Computed values

Hf3Mn (Immm) was studied in DFT-r2SCAN, where its small-sphere absorption in water over the 400–700 nm range equals 11 μm²/μm³ and its small-sphere absorption in water over the 700–1350 nm range equals 4.9 μm²/μm³. Within DFT-r2SCAN, the (111) surface of Sr2BiIrO6 (P21/c) (ending in O over O) is found to have a surface formation energy of 0.78 J m⁻². ScTi2N2 (Immm) was studied in optB86b-vdW, where its electronic DOS in a window of about ±0.2 eV centered on the Fermi energy equals 0.554 states/eV per atom. Within rev-vdW-DF2, Pt2Se3S (P2/m) is found to have a cell volume per atom of 21.5 Å³/atom. Within LC-ωPBE, Sr2CoZnO2Se2 (P3m1) (ε = -1.5% along [11-20], all other strain components zero) (remark: not the ground state) is found to have a maximum atom-resolved spin moment of 2.567 μ_B. Rb2(PF6)F2 (C2/m) was studied in r2SCAN shifted to the HSE06 gap, where its long-wavelength refractive index equals 1.37, its high-frequency dielectric constant equals 1.88, its index of refraction at 589 nm equals 1.38, its birefringence in the long-wavelength limit equals 0.131, its birefringence at 589 nm equals 0.154 and its Abbe number Vd equals 43. Within r2SCAN+U, GeV2O6 (P-1) (remark: the magnetic order is undecided) is found to have a maximum magnetic moment on an individual atom of 0.81 μ_B, a magnetization of 0.25 T and a ferromagnetic stabilization energy relative to the lowest competing magnetic order of 0.0 meV per magnetic atom. Fr2AlTe3O12 (R-3m) was studied in DFT-HSE06, where its calculated band gap equals 0.31 eV. Within PBEsol+DMFT, neutral Vac_Cl in Rb2MnHgCl6 (R-3) (30 atoms/cell) (remark: not the ground state) is found to have a largest paramagnetic-state d-shell local moment at long times of 4.828 μ_B and a maximum instantaneous local moment of a d shell of 4.846 μ_B. Within ωB97X, AlB2N2P (P3m1) (at p = 2 GPa) is found to have a calculated band gap of 5.62 eV. Within r2SCAN+rVV10 with HSE06 band edges, monolayer MoS2 on IrO2(110) (remark: this method failed a lab check: a barrier's change between two contacts, against spectra) is found to have an n-type barrier height of 1.08 eV and a p-type barrier height of 0.997 eV. Within PBEsol+DMFT, Rh4Co (R-3m) is found to have a largest paramagnetic-state d-shell local moment at long times of 0.943 μ_B, a maximum instantaneous local moment of a d shell of 1.734 μ_B and a mass enhancement m*/m of 1.661.